Computed values

| Formula | Symmetry | Functional | Remark | Result |
|---|---|---|---|---|
| VNi14Si | Pmmm | r2SCAN | - | net magnetic moment 7.43 μB/formula unit |
| TlHfO(AsO4) | P21/c | r2SCAN | - | magnetic moment 0.00 μB per formula unit |
| FeSc2TaS6 | P31m | r2SCAN+rVV10 | - | net magnetic moment 0.00 μB per formula unit |
| CuPt-type InGaP2 | - | r2SCAN+rVV10 | - | total magnetic moment per formula unit 0.00 μB |
| Cu2Co2PtNi | P4/mmm | WC | another spin order may be lower | net magnetic moment 4.02 μB per formula unit |
| MgNb2O4 | Pnnm | r2SCAN | - | net magnetic moment 0.00 μB per formula unit |
| Eu2O2(SO4) | C2/c | LAK | - | net magnetic moment 12.00 μB per formula unit |
| Ca2Y3Te6 | C2/m | r2SCAN+rVV10 | - | magnetic moment 0.00 μB per formula unit |
| Sr3Hg3Pb2Bi | P3m1 | r2SCAN | - | magnetic moment 0.53 μB/formula unit |
| Lu3Os3Ga8Sb | Pm-3m | r2SCAN0 | - | total magnetic moment 0.00 μB per formula unit |
| CsInSn2S6 | P-31m | r2SCAN+rVV10 | - | magnetic moment per formula unit 0.00 μB |
| Co3Ag | P-6m2 | WC | another spin order may be lower | total magnetic moment 4.85 μB/formula unit |
| BaNiC | I4/mmm | r2SCAN | the magnetic order is undecided | magnetic moment per formula unit 0.10 μB |
| Os2B3 | P63/mmc | PBE | - | total spin moment per formula unit 0.00 μB |
| NaAlTiO4 | Pmc21 | r2SCANh | - | total magnetic moment per formula unit 0.00 μB |
| PrU2O6 | P-3m1 | r2SCAN | 4f moments left out; the magnetic order is undecided | net magnetic moment 3.00 μB/formula unit |